Formula  Symmetry  Case  Theory  Remark  Work function [eV]
tetragonal RhPt₂Zn(1 0 0) surface  I4/mmm  slab thickness = 7.7 Å  HSE06  doubtful  5.08